Calculated properties

Compound, Space group, System, Theory, Result
Ag3P2O7, Imma, -, r²SCAN, cell volume per atom 14 Å³ per atom
yttrium gallium aluminum nitride (YGa3Al2N6), "P2, no. 3", -, r²SCAN, cell volume per atom 12 Å³ per atom
Sr2TaNO3, "Immm, no. 71", +3% biaxial strain in the (001) plane, N12, calculated bandgap 0.7 eV
KEuAsO4, P21/m, -, r²SCAN, energy above the convex hull 96 meV/atom; cohesive energy of the solid 4.66 eV atom⁻¹; crystal density 4.49 g/cm³
CuIn2PS2, "I-4m2, no. 119", "point defect v_P, in the growth that favours it most", r2SCAN with HSE06 band edges, ΔE_f(q = 0) with the Fermi energy at the VBM 1.90 eV; ΔE_f(q = -1) with the Fermi energy at the VBM 1.95 eV; ΔE_f(q = -2) with the Fermi energy at the VBM 3.49 eV
ordered HfS1.5Se0.5, "P2_1/m, no. 11", -, HSE06+D3, lattice constant a 6.312 Å; b lattice parameter 3.645 Å; unit-cell parameter c 12.27 Å; crystal density 6.261 g/cm³; average nearest-neighbor distance ⟨d_NN⟩ 2.551 Å; interaxial angle β in the conventional cell 90.49 deg
Tb-Hf-Al compound Tb2HfAl9, "P4/mmm, no. 123", (113) slab, r²SCAN, electron work function 4.1 eV
GeSi2S6, C2/c, at 600 K, r²SCAN, phonon thermal conductivity in the a direction inside one 100 nm grain 1.4 W m⁻¹ K⁻¹; κ_L along b in a single 100 nm grain 1.2 W m⁻¹ K⁻¹; κ_L ∥ c (within one 100 nm grain) 1.1 W m⁻¹ K⁻¹